{"compound": "CuIn5S8", "space_group": "C2", "system": "at T = 600 K", "method": "r²SCAN", "third-order anharmonic force in classically sampled thermal configurations as a percent of the harmonic force": 28, "percentage of the inverse lifetime of heat-carrying phonons due to four-phonon collisions": 25, "100 × κ_C/(κ_P + κ_C)": 7}